Simulation summary

Crystal; Symmetry; System; Theory; Remark; Result; experimental value
CaAl5P3; P21/m; -; DFT (r2SCAN); -; "calculated density 2.43 g/cm³; energy above the lowest-energy combination of other phases 64 meV/atom; E_coh per atom 3.97 eV atom⁻¹; N(EF) 0.13 per eV per atom"; -
CoIrMgSn; No. 216; +3% biaxial strain in the (110) plane; DFT-PBEsol; -; "calculated density 10.69 g/cm³; mean nearest-neighbour distance 2.654 angstrom; minimum first-shell distance around Ir 2.669 angstrom; longest Ir bond length in the first coordination shell 2.752 angstrom; (110) out-of-plane strain -2.478 %"; -
IrNiZr; No. 74; -; DFT (r2SCAN); -; "calculated density 12.43 g/cm³; energy above the lowest-energy combination of other phases 42 meV/atom; E_coh per atom 6.49 eV atom⁻¹; N(EF) 1.05 per eV per atom"; -
As₂CaO₆; No. 162; -; DFT (r2SCAN); -; "calculated density 4.59 g/cm³; energy above the lowest-energy combination of other phases -73 meV/atom; E_coh per atom 4.70 eV atom⁻¹"; -
GaIrScZn; No. 31; -; DFT (r2SCAN); -; "calculated density 10.13 g/cm³; E_coh per atom 4.54 eV atom⁻¹; N(EF) 0.311 per eV per atom"; -
CaMoSe₄; No. 88; -; DFT (r2SCAN); -; "calculated density 4.487 g/cm³; mean nearest-neighbour distance 2.447 angstrom; lattice parameter along the a axis 6.476 angstrom; c lattice constant 15.95 angstrom; average nearest-neighbor distance at the 8-coordinate Ca site 3.149 angstrom"; -
BaCu2SnTe4; Ama2; -; r2SCAN+rVV10; -; "calculated density 5.88 g/cm³; energy above the lowest-energy combination of other phases 22 meV/atom; E_coh per atom 3.63 eV atom⁻¹"; -
As₄Pd₄Y₃; No. 71; -; DFT (r2SCAN); -; "calculated density 7.699 g/cm³; mean nearest-neighbour distance 2.607 angstrom; lattice parameter along the a axis 3.993 angstrom; b-axis length 4.245 angstrom; c lattice constant 25.25 angstrom; average distance from the Pd site to its first coordination shell 2.500 angstrom"; -
Au₂LuMgZn₂; No. 164; -; DFT (r2SCAN); -; "calculated density 10.92 g/cm³; mean nearest-neighbour distance 2.717 angstrom; lattice parameter along the a axis 4.455 angstrom; c lattice constant 6.403 angstrom; Lu–neighbour distance averaged over the 14 closest atoms 3.119 angstrom"; -
Ba₂O₅Y₂; No. 12; -; DFT (r2SCAN); -; "calculated density 5.65 g/cm³; energy above the lowest-energy combination of other phases 57 meV/atom; E_coh per atom 6.28 eV atom⁻¹"; -
GeInTe₂; No. 123; -; DFT-PBEsol; -; "calculated density 6.69 g/cm³; energy above the lowest-energy combination of other phases 33 meV/atom; N(EF) 0.53 per eV per atom"; -
CaSn₂Te₃; No. 164; -; hybrid DFT (HSE06); -; "calculated density 5.597 g/cm³; mean nearest-neighbour distance 3.191 angstrom; lattice parameter along the a axis 4.513 angstrom; c lattice constant 11.11 angstrom; average nearest-neighbor distance at the 6-coordinate Te site 3.196 angstrom"; -
SiVZr; No. 139; -; DFT (r2SCAN); -; "calculated density 5.73 g/cm³; energy above the lowest-energy combination of other phases 13 meV/atom; E_coh per atom 5.81 eV atom⁻¹; N(EF) 0.42 per eV per atom"; -
Y5N4; C2/m; -; DFT (r2SCAN); -; "calculated density 5.55 g/cm³; energy above the lowest-energy combination of other phases 11 meV/atom; E_coh per atom 6.15 eV atom⁻¹; N(EF) 0.18 per eV per atom"; -
Mg3N2; Pn-3m; no spin; DFT (r2SCAN); -; "calculated density 2.67 g/cm³; E_coh per atom 3.43 eV atom⁻¹"; Mg3N2 (Ia-3): density 2.712 g/cm³ (298 K), cohesive energy 442.96 kcal/mol (enthalpy of atomisation at 298.15 K)
melt-quenched amorphous silicon zirconium oxynitride (Si₀.₉₄Zr₀.₀₆O₁.₄₀₅N₀.₃₉₆); -; -; r2SCAN+rVV10; a learned potential made the glass; "mass density (ρ) 2.563 g/cm³; tensile modulus 90.770 GPa; ⟨CN_cation⟩ 4.038; mean bond length ⟨d⟩ 1.684 angstrom; energy of formation ΔEf -2.498 eV atom⁻¹"; -